r²SCAN gives Mg3 Ni2 Pd1 (space group P4/mmm, #123) a free-carrier plasma frequency of 5.98 eV, a Fermi-surface rms average of v_F of 8.21 ×10⁵ m/s, an electrical resistivity times electron MFP of 11.8 ×10⁻¹⁶ Ω m², a lowest free-carrier plasma energy of 5.93 eV, a largest principal value of ω_p of 6.01 eV and a resistivity–mean free path product along the best axis of 11.4 ×10⁻¹⁶ Ω m².

r²SCAN gives Au2 Ca2 Ga1 Mg3 (space group Cm, #8) a free-carrier plasma frequency of 4.22 eV, a Fermi-surface rms average of v_F of 5.74 ×10⁵ m/s, an electrical resistivity times electron MFP of 17.0 ×10⁻¹⁶ Ω m², a lowest free-carrier plasma energy of 3.31 eV, a largest principal value of ω_p of 5.08 eV and a resistivity–mean free path product along the best axis of 11.9 ×10⁻¹⁶ Ω m².

r²SCAN gives Ca2 Ge4 In1 Pt3 (space group P-4m2, #115) a free-carrier plasma frequency of 5.08 eV, a Fermi-surface rms average of v_F of 7.26 ×10⁵ m/s, an electrical resistivity times electron MFP of 14.4 ×10⁻¹⁶ Ω m², a lowest free-carrier plasma energy of 4.29 eV, a largest principal value of ω_p of 5.44 eV and a resistivity–mean free path product along the best axis of 12.8 ×10⁻¹⁶ Ω m².

r²SCAN gives Ca1 Co1 Fe1 Ge2 (space group I-4m2, #119) a free-carrier plasma frequency of 2.38 eV, a Fermi-surface rms average of v_F of 2.71 ×10⁵ m/s, an electrical resistivity times electron MFP of 25.1 ×10⁻¹⁶ Ω m², a lowest free-carrier plasma energy of 1.15 eV, a largest principal value of ω_p of 2.80 eV and a resistivity–mean free path product along the best axis of 18.4 ×10⁻¹⁶ Ω m².